DFT results

Mg₄As₂Te in Fd3̄m / r2SCAN / unit cell volume: 1474 Å³ / number of formula units Z: 8
SiGe in P6̄m2 / PBE / unit cell volume (4 atoms): 88.43 Å³
GeSi₂C₂Sn in P3m1 / r2SCAN+D3(BJ)-ATM / unit cell volume: 92.15 Å³ / number of formula units Z: 1
Bi8Sb7AsO32 in P-1 / r2SCAN / unit cell volume (Z = 1): 620.2 Å³ / volume per atom: 12.92 Å³
AuAgPt₈ in P2/m / OFR2 / unit cell volume: 154.1 Å³ / number of formula units Z: 1
Y3Tc5NiSi6 in F222 / r2SCAN+rVV10 / unit cell volume (Z = 4): 995.4 Å³ / volume per atom: 16.59 Å³
Co₂EuSi₂ in I4/mmm / r2SCAN / unit cell volume: 152.6 Å³ / number of formula units Z: 2
WMoSe4 in P-6m2 / PET-OMat-S+D3(BJ) (machine-learned potential) / unit cell volume (6 atoms): 119.3 Å³ / volume per atom: 19.89 Å³
TlScSe₂ in R3̄m / r2SCAN / unit cell volume (hexagonal axes, Z = 3): 313.9 Å³
AgLa₂Mg in Fm3̄m / PET-OMat-S (machine-learned potential) / unit cell volume (16 atoms): 475.2 Å³
Ni₄CaGeP₂ in P4/mmm / HSE06 / unit cell volume (8 atoms): 109.5 Å³
β-Si₃N₄ / PBEsol+D3 / unit cell volume: 146.7 Å³ / number of atoms in the cell: 14
GaSc in P2₁/m / r2SCAN+D3(BJ)-ATM / unit cell volume (Z = 2): 78.64 Å³ / volume per atom: 19.66 Å³
Hf2MoSe4Te2 in P-6m2 / r2SCAN+rVV10 / unit cell volume: 234.4 Å³ / number of formula units Z: 1
Pb3GeO8 in R-3 / rev-vdW-DF2 / unit cell volume (hexagonal axes, 36 atoms): 434.3 Å³ / volume per atom: 12.06 Å³
Hf₂TaSSe₅ in Cm / rev-vdW-DF2 / unit cell volume (Z = 2): 417.3 Å³ / volume per atom: 23.18 Å³
Ru₄Ti₃ in I4/mmm / PBEsol / unit cell volume (14 atoms): 198.6 Å³ / volume per atom: 14.19 Å³
V₂ZnMg₂O₈ in C2/m / PBEsol / unit cell volume (Z = 2): 285.3 Å³
Al₂₈Os₈Fe₈Si₃ in P2 / r2SCAN / unit cell volume: 625.1 Å³ / number of atoms in the cell: 47
Cd₂AuAg₃O₈ in P1̄ / PBEsol / unit cell volume: 172.9 Å³ / number of formula units Z: 1 / volume per atom: 12.35 Å³
Li₉Ge₄ in P6₃/mmc / PBE / unit cell volume: 412.7 Å³ / number of atoms in the cell: 26
AlRhCl₆ in C2 / r2SCAN+D3(BJ) / unit cell volume (16 atoms): 353.2 Å³ / volume per atom: 22.07 Å³
AgBrCl in Cm / rVV10 / unit cell volume: 157.4 Å³ / number of atoms in the cell: 6
Be₄SiN₄ in P6₃mc / r2SCAN / unit cell volume (18 atoms): 135.2 Å³ / volume per atom: 7.510 Å³
CaP₃ in C2/m / PBEsol / unit cell volume: 307.9 Å³ / number of formula units Z: 4 / volume per atom: 19.25 Å³
SrMg2CO in P3m1 / PBE+D3 / unit cell volume (5 atoms): 78.53 Å³
TlCuMnN2 in P-4m2 / BLYP / unit cell volume (Z = 1): 88.52 Å³
BiPb₂ScO₆ in Amm2 / r2SCAN / unit cell volume (20 atoms): 293.6 Å³ / volume per atom: 14.68 Å³
Sc₃LaSi₃ in P6₃/mmc / r2SCAN / unit cell volume: 305.2 Å³ / number of formula units Z: 2
Cs₅H₃I₂ in C2/m / r2SCAN+rVV10 / unit cell volume (20 atoms): 828.6 Å³
Al₂Ga₂SbPAs₂ in Aem2 / PBEsol / unit cell volume: 753.3 Å³ / number of formula units Z: 4 / volume per atom: 23.54 Å³
Ba3SiO in Imma / HISS+SOC / unit cell volume (Z = 4): 610.6 Å³